1. Mg3WO6 (R-3), (01-12) surface: DFT-r2SCAN (remark: on (01−12), next to Mg and O) barrier to splitting gaseous H2 in r2SCAN 0.3 eV, barrier to splitting adsorbed H2 in r2SCAN 0.50 eV, transition-state energy for splitting H2 in r2SCAN 0.30 eV, energy of H2's fragments side by side in r2SCAN -0.42 eV
2. SnGe4S3Te2 (R3m), +2.4% biaxial strain parallel to (0001): DFT (LDA) volume 23.3 Å³ per atom